First-principles data

r2SCAN with spin-orbit coupling run on Cu3TaTe2Se2 in F-43m, temperature: 900, doping: 19 finished: transport effective mass at an electron density of 10¹⁹ cm⁻³ and 900 K = 3.01 m0, maximum n-type power factor at 900 K (τ = 10 fs) = 16.3 μW/(cm K²), (S²σ)_max for electron doping along the highest-PF axis (CRTA, τ = 10 fs, T = 900 K) = 16.3 μW/(cm K²), m*_cond (10¹⁹ holes/cm³, 900 K) = 0.94 m0, power factor S²σ at optimal hole doping at 900 K for a relaxation time of 10 fs = 36.5 μW/(cm K²), maximum p-type power factor along the best axis at 900 K (τ = 10 fs) = 36.5 μW/(cm K²)
r²SCAN run on rock-salt YSb in Fm-3m finished: E_form = -1.40 eV/atom [expt.: formation enthalpy -50 kcal/mol, or -1.08 eV/atom (NaCl type)]
r2SCAN+rVV10 run on Ag4V2O7 in Pbca finished: crystal cohesive energy = 4.76 eV/atom
r²SCAN run on TiCuGe2 in P4/nmm, no. 129 finished: mean net atomic charge of Ti from Bader analysis = 1.35 e, mean net atomic charge of Cu from Bader analysis = -0.16 e, mean net atomic charge of Ge from Bader analysis = -0.59 e